DFT results

Li2TiCl6 (space group R-3, no. 148), constrained to the Li2HfCl6 lattice
functional: rVV10
lowest zone-centre optic mode frequency (negative when imaginary): 85.76 cm⁻¹